First-principles data

Crystal; Space group; System; Method; E_vac − E_VBM [eV]
calcite-type aluminium orthoborate (011̄8); -; O termination above AlBO, from the bulk band edges; DFT (r2SCAN); 8.01
TaTiFeO₆ (110); P4₂nm; 3 O termination above Fe₂Ti₂Ta₂O₆, from the bulk band edges; hybrid DFT (HSE06); 8.41
BeZn₂MgO₄ (102); I4̄2m; O termination above MgZn₂BeO₂, from the bulk band edges; DFT (r2SCAN); 6.14
germanium(II) iodide (111); Fd3̄m; -; DFT (r2SCAN); 5.87
Mg5Se4S; Immm; (001) surface, ending in half a plane of MgSe over Se, from the bulk band edges; hybrid DFT (HSE06); 5.59
YPS (100); Pnma; P termination above YS, from the bulk band edges; hybrid DFT (HSE06); 4.65
IrRuBiBa₃O₉ (110); Cc; BaBi₁.₅ (out of Ba₂Bi₂) termination above O, 2 O and 2 O, from the bulk band edges; DFT (r2SCAN); 2.82
LaGaTeO6; P-31c; (10-10) surface, ending in Ga (out of GaTe) over half a plane of O, half a plane of O, Te (out of GaTe) and La2O4, from the bulk band edges; hybrid DFT (HSE06); 8.06
Al₄InP₅ (100); I4̄; 17.5 Å thick film; AM05; 4.95
PdCs₂Sb₂ (010); Cmcm; Cs termination above CsSb₂, from the bulk band edges; hybrid DFT (HSE06); 2.64
TlThTe₂Br (010); P2₁/m; 8.9 Å thick film; DFT (PBEsol); 5.24
caesium nickel bromide (112̄0); P6₃/mmc; 14.8 Å thick film; HISS; 7.18
FeGaSiO5; Pnma; (010) surface; DFT (r2SCAN); 7.70
In₃AsSSe₂ (100); Pmn2₁; 6.2 Å thick film; DFT (PBEsol); 5.50
SnZrHf₂S₈; C2/m; nanosheet, 3-layer-thick film; HSE12; 7.38
K₄TeO₅ (110); I4; -; DFT (r2SCAN); 3.23
Mn₂SrAs₂ (103); I4/mmm; Mn termination above As, from the bulk band edges; DFT (r2SCAN); 3.71
BiYO₄ (001); P2/c; O termination above O and YBi, from the bulk band edges; DFT (r2SCAN); 7.10
Fr4SnTe4; I-42m; (001) surface; r2SCAN+rVV10; 3.91
Re₂WHfN₆ (314); Cmcm; -; DFT (r2SCAN); 5.11
SnBe₂GeP₄ (110); I4̄; P termination above BeSn, from the bulk band edges; hybrid DFT (HSE06); 5.56
ZnRb₂H₄ (100); Pnma; Rb termination above H, from the bulk band edges; hybrid DFT (HSE06); 4.91
VLiSe₂ (112̄0); R3m; 16.8 Å thick film; r2SCAN+rVV10; 4.72
molybdenum sulfoselenide (0001); P3̄m1; Se termination above Mo, from the bulk band edges; r2SCAN+rVV10; 4.81
C₂₀H₂₄N₂O₁₄Rb₂ (001); P1̄; H termination above HO₂, from the bulk band edges; hybrid DFT (HSE06); 6.28
rutile germanium(IV) oxide (100); P4₂/mnm; -; DFT (r2SCAN); 8.71
CuSrTeF (101); P4/nmm; Te termination above CuF, from the bulk band edges; hybrid DFT (HSE06); 4.84
caesium tribromide (010); Pnma; 9.8 Å thick film; HISS+SOC; 7.10
diarsenic triselenide (0001); P3̄m1; Se termination above As, from the bulk band edges; r2SCAN+rVV10; 5.29
CrSr₂N₃ (001); P1̄; N termination above Sr, from the bulk band edges; hybrid DFT (HSE06); 3.91
Pb2Sn4S3Se3; P-3m1; (10-10) surface, 10.8 Å film; hybrid DFT (HSE06); 4.85
Ag2Al2Te3S; C2; (11-1) surface, ending in AlTe over Te, from the bulk band edges; hybrid DFT (HSE06); 5.81